* tetragonal La<sub>2</sub>Pd<sub>4</sub>AgGa<sub>3</sub> (space group No. 115): DFT (r2SCAN) energy above hull 32 meV/atom, cohesive energy 4.33 eV/atom, states at Fermi level 0.56 per eV per atom, unenhanced Sommerfeld coefficient 13.1 mJ/(mol K²), density 8.51 g/cm³